{"formula": "Ca2Zn2Ga", "sg": "#12", "xc": "r2SCAN meta-GGA", "resistivity times mean free path along worst axis [×10⁻¹⁶ Ω m²]": 31.3}
{"formula": "hexagonal ruthenium(0001) deposited on tetragonal zinc tin arsenide (110)", "xc": "r2SCAN+rVV10", "remark": "this method failed a lab check: work of separation", "work of separation [J/m²]": 2.73}
{"formula": "pseudobrookite-type Sc2TiO5", "xc": "r2SCAN meta-GGA", "density [g/cm³]": 3.62, "cohesive energy [eV/atom]": 7.02}
{"formula": "orthorhombic dimanganese boride", "xc": "r2SCAN+DMFT at 600 K with a fixed double counting", "magnetic ions' share of the states at the poorer edge of the gap by DMFT, taken as 0 if there is no gap or a wide band sets it [%]": 0.00}